Calculated properties

HfTi₂Co₄Sn₂Sb in No. 44 was studied in PBEsol (remark: the magnetic order is undecided), where its magnetic moment equals 1.01 μB per formula unit.
NiInGe in C2/m was studied in r²SCAN, where its net moment equals 0.00 μB per formula unit.